Simulation summary

Crystal & Symmetry & Theory & Result \\
\hline
BaTiGe2O7 & C2 & r2SCAN & electrons per atom (filled shells, Ba 5p) 5.9; band centre from the valence band top (filled shells, Ba 5p) -9.77 eV; electrons per atom (filled shells, Ti 3d) 1.9; band centre from the valence band top (filled shells, Ti 3d) -3.07 eV; electrons per atom (filled shells, Ge 4s) 0.5; band centre from the valence band top (filled shells, Ge 4s) -7.18 eV \\
GaPuF$_{6}$ (gallium plutonium fluoride) & Fm$\bar{3}$m & r2SCAN+U & electrons per atom (filled shells, Ga 4s) 0.4; band centre from the valence band top (filled shells, Ga 4s) -8.78 eV; electrons per atom (filled shells, Ga 4p) 0.5; band centre from the valence band top (filled shells, Ga 4p) -6.86 eV; electrons per atom (filled shells, Pu 6d) 0.8; band centre from the valence band top (filled shells, Pu 6d) -5.64 eV \\
BaSrYCu$_{4}$O$_{8}$ & Amm2 & r2SCAN & electrons per atom (filled shells, O 2p) 5.1; band centre from the Fermi level (filled shells, O 2p) -3.33 eV \\
intermetallic Sr$_{2}$Zn$_{3}$InSn$_{4}$ & P$\bar{4}$m2 & r2SCAN & electrons per atom (filled shells, Sn 5s) 1.6; band centre from the Fermi level (filled shells, Sn 5s) -7.63 eV; electrons per atom (filled shells, Sn 5p) 3.5; band centre from the Fermi level (filled shells, Sn 5p) -2.93 eV \\
Zr$_{6}$In$_{2}$C (zirconium indium carbide) & P4/mmm & r2SCAN & electrons per atom (filled shells, C 2p) 3.3; band centre from the Fermi level (filled shells, C 2p) -3.55 eV \\
Y3Pt8Zn & R3m & r2SCAN & electrons per atom (filled shells, Y 4d) 2.1; band centre from the Fermi level (filled shells, Y 4d) -3.23 eV; electrons per atom (filled shells, Pt 5d) 9.0; band centre from the Fermi level (filled shells, Pt 5d) -3.59 eV; electrons per atom (filled shells, Zn 3d) 10; band centre from the Fermi level (filled shells, Zn 3d) -7.49 eV \\
Sr$_{2}$AuGaP (strontium gold gallium phosphide) & P2$_{1}$/m & r2SCAN+rVV10 & electrons per atom (filled shells, Au 5d) 9.7; band centre from the Fermi level (filled shells, Au 5d) -5.15 eV; electrons per atom (filled shells, Ga 4s) 1.4; band centre from the Fermi level (filled shells, Ga 4s) -6.72 eV; electrons per atom (filled shells, Ga 4p) 2.6; electrons per atom (filled shells, P 3p) 4.6 \\
Ni3Te2Se4 & C2/m & r2SCAN & electrons per atom (filled shells, Se 4p) 4.4; band centre from the Fermi level (filled shells, Se 4p) -4.01 eV \\
Cu$_{2}$C$_{2}$N$_{3}$H$_{2}$Br$_{2}$ & C2/c & r2SCAN & electrons per atom (filled shells, H 1s) 0.7; band centre from the valence band top (filled shells, H 1s) -7.92 eV; electrons per atom (filled shells, Br 4p) 5.6; band centre from the valence band top (filled shells, Br 4p) -2.83 eV \\
La2TlGe2 & P4/mbm & r2SCAN & electrons per atom (filled shells, La 5d) 2.1; band centre from the Fermi level (filled shells, La 5d) -2.18 eV; electrons per atom (filled shells, La 4f) 0.2; band centre from the Fermi level (filled shells, La 4f) -1.49 eV; electrons per atom (filled shells, Tl 6s) 1.5; band centre from the Fermi level (filled shells, Tl 6s) -6.28 eV \\
Ca$_{2}$InN (calcium indium nitride) & R$\bar{3}$m & r2SCAN & electrons per atom (filled shells, In 5s) 1.5; band centre from the Fermi level (filled shells, In 5s) -4.78 eV; electrons per atom (filled shells, In 5p) 2.1; band centre from the Fermi level (filled shells, In 5p) -1.76 eV; electrons per atom (filled shells, N 2p) 4.9; band centre from the Fermi level (filled shells, N 2p) -1.52 eV \\
RbFeTaSe$_{3}$ (rubidium iron tantalum selenide) & P2$_{1}$/m & r2SCAN & electrons per atom (filled shells, Se 4p) 4.7; band centre from the valence band top (filled shells, Se 4p) -3.76 eV \\
Y2Cu3AgAl4 & P-4m2 & r2SCAN & electrons per atom (filled shells, Y 4d) 2.2; band centre from the Fermi level (filled shells, Y 4d) -2.04 eV; electrons per atom (filled shells, Cu 3d) 9.7; band centre from the Fermi level (filled shells, Cu 3d) -3.52 eV; electrons per atom (filled shells, Ag 4d) 9.7; band centre from the Fermi level (filled shells, Ag 4d) -5.77 eV \\
ordered In$_{0.5}$GaAl$_{0.5}$O$_{3}$ & C2/c & r2SCAN & electrons per atom (filled shells, In 5s) 0.5; band centre from the valence band top (filled shells, In 5s) -5.09 eV; electrons per atom (filled shells, In 5p) 0.7; band centre from the valence band top (filled shells, In 5p) -3.40 eV; electrons per atom (filled shells, Ga 4s) 0.5; band centre from the valence band top (filled shells, Ga 4s) -5.86 eV \\
ordered Zr$_{2.5}$Ti$_{0.5}$In$_{2}$ & P4/mmm & r2SCAN & electrons per atom (filled shells, In 5p) 2.3; band centre from the Fermi level (filled shells, In 5p) -2.78 eV \\
Sr2Au2Ga & C2/c & r2SCAN & electrons per atom (filled shells, Au 5d) 9.8; band centre from the Fermi level (filled shells, Au 5d) -4.81 eV; electrons per atom (filled shells, Ga 4s) 1.6; band centre from the Fermi level (filled shells, Ga 4s) -6.01 eV; electrons per atom (filled shells, Ga 4p) 3.0; band centre from the Fermi level (filled shells, Ga 4p) -2.17 eV \\